Simulation summary

| crystal | symmetry | theory | remark | result |
|---|---|---|---|---|
| copper tin sulfide Cu₄SnS₅ | I-4 | r²SCAN | - | total magnetic moment 0.00 μB per formula unit |
| Tl5S2I | P4/mbm | r2SCAN+rVV10 | - | total magnetic moment 0.00 μB/formula unit |
| calcium nickel tin oxide CaNi₂SnO₆ | Amm2 | r²SCAN | another spin order may be lower | net magnetic moment 1.8 μB/formula unit |
| CaY2HfTe6 | C2/m | r2SCAN+rVV10 | - | net magnetic moment per formula unit 0.00 μB |
| Co₂O₆SbV | Cmcm | r²SCAN | - | magnetic moment 0.00 μB per formula unit |
| NaIn2GaF6 | Fm-3m | GGA-PBE | - | net moment 0.00 μB per formula unit |
| intermetallic Al₄Co₅ | I4/mmm | HSE12s | - | net moment 8.50 μB per formula unit |
| Gd2ReC2 | Pnma | r²SCAN | - | total magnetic moment per formula unit 0.00 μB |
| intermetallic EuMgPb₂ | P4/mmm | r²SCAN | - | total spin moment per formula unit 0.00 μB |
| barium gadolinium zinc germanide BaGdZn₂Ge₂ | P-3m1 | r²SCAN | - | net moment per formula unit 7.83 μB |
| MgMnScO4 | Cm | r2SCAN+U | the magnetic order is undecided | total spin moment 1.3 μB per formula unit |
| manganese iron antimonide MnFeSb | Pnma | r²SCAN | - | total magnetic moment 4.01 μB/formula unit |